Computed values

Task: estimate the HSE result for strontium substituting for hafnium in non-crystalline Hf16.67Si16.67O66.67 (remark: this method failed its lab check; a learned potential made the glass).
Answer: CTL standard deviation across sites, (0/-1), relative to E_VBM 0.36 eV, CTL standard deviation across sites, (-1/-2), relative to E_VBM 0.32 eV and CTL standard deviation across sites, (0/-2), relative to E_VBM 0.27 eV

Task: estimate the HSE result for holes trapped by the film itself in amorphous LaAlO3 (remark: this method failed its lab check; a learned potential made the glass).
Answer: CTL standard deviation across sites, (+2/+1), relative to E_VBM 0.11 eV, CTL standard deviation across sites, (+1/0), relative to E_VBM 0.12 eV and CTL standard deviation across sites, (+2/0), relative to E_VBM 0.10 eV

Q: What does HSE give for arsenic substituting for gallium in non-crystalline Ga40O60 (remark: this method failed its lab check; a learned potential made the glass; often metastable)?
A: The CTL standard deviation across sites, (0/-1), relative to E_VBM is 0.44 eV.

Task: estimate the HSE result for carbon substituting for oxygen in non-crystalline Ta28.57O71.43 (remark: this method failed its lab check; a learned potential made the glass; often metastable).
Answer: CTL standard deviation across sites, (+1/0), relative to E_VBM 0.56 eV, CTL standard deviation across sites, (0/-1), relative to E_VBM 0.39 eV and CTL standard deviation across sites, (+1/-1), relative to E_VBM 0.28 eV

Q: What does HSE give for holes trapped by the film itself in amorphous GeO2 (remark: this method failed its lab check; a learned potential made the glass)?
A: The CTL standard deviation across sites, (+2/+1), relative to E_VBM is 0.32 eV, the CTL standard deviation across sites, (+1/0), relative to E_VBM is 0.11 eV and the CTL standard deviation across sites, (+2/0), relative to E_VBM is 0.11 eV.

Task: estimate the HSE result for Ag(i) in amorphous InGaZnO (atomic ratio In:Ga:Zn:O = 14.3:14.3:14.3:57.1) (remark: this method failed its lab check; a learned potential made the glass).
Answer: CTL standard deviation across sites, (+2/+1), relative to E_VBM 0.40 eV

Q: What does HSE give for platinum substituting for hafnium in non-crystalline Hf33.33O66.67 (remark: this method failed its lab check; a learned potential made the glass)?
A: The CTL standard deviation across sites, (+1/0), relative to E_VBM is 0.28 eV, the CTL standard deviation across sites, (0/-1), relative to E_VBM is 0.25 eV, the CTL standard deviation across sites, (-1/-2), relative to E_VBM is 0.22 eV, the CTL standard deviation across sites, (-2/-3), relative to E_VBM is 0.50 eV, the CTL standard deviation across sites, (-3/-4), relative to E_VBM is 0.41 eV and the CTL standard deviation across sites, (0/-2), relative to E_VBM is 0.19 eV.

Task: estimate the HSE result for lead substituting for niobium in non-crystalline Nb28.57O71.43 (remark: this method failed its lab check; a learned potential made the glass).
Answer: CTL standard deviation across sites, (0/-1), relative to E_VBM 0.53 eV, CTL standard deviation across sites, (-1/-2), relative to E_VBM 0.33 eV, CTL standard deviation across sites, (-2/-3), relative to E_VBM 0.34 eV, CTL standard deviation across sites, (-1/-3), relative to E_VBM 0.33 eV and CTL standard deviation across sites, (0/-3), relative to E_VBM 0.13 eV

Q: What does HSE give for Ru on Ti's site in amorphous TiO2 (remark: this method failed its lab check; a learned potential made the glass)?
A: The CTL standard deviation across sites, (+1/0), relative to E_VBM is 0.24 eV, the CTL standard deviation across sites, (0/-1), relative to E_VBM is 0.18 eV and the CTL standard deviation across sites, (-1/-2), relative to E_VBM is 0.13 eV.

Q: What does HSE give for nitrogen substituting for oxygen in non-crystalline La18.18Si18.18O63.64 (remark: this method failed its lab check; a learned potential made the glass)?
A: The CTL standard deviation across sites, (+1/0), relative to E_VBM is 0.64 eV, the CTL standard deviation across sites, (0/-1), relative to E_VBM is 0.28 eV and the CTL standard deviation across sites, (+1/-1), relative to E_VBM is 0.35 eV.

Q: What does HSE give for palladium substituting for silicon in non-crystalline Si42.86N57.14 (remark: this method failed its lab check in oxides; a learned potential made the glass)?
A: The CTL standard deviation across sites, (0/-1), relative to E_VBM is 0.65 eV, the CTL standard deviation across sites, (-1/-2), relative to E_VBM is 0.66 eV, the CTL standard deviation across sites, (-2/-3), relative to E_VBM is 0.62 eV, the CTL standard deviation across sites, (0/-2), relative to E_VBM is 0.46 eV and the CTL standard deviation across sites, (-1/-3), relative to E_VBM is 0.50 eV.

Task: estimate the HSE result for C on Sc's site in amorphous Sc2O3 (remark: this method failed its lab check; a learned potential made the glass).
Answer: CTL standard deviation across sites, (+1/0), relative to E_VBM 0.22 eV, CTL standard deviation across sites, (0/-1), relative to E_VBM 0.53 eV and CTL standard deviation across sites, (+1/-1), relative to E_VBM 0.29 eV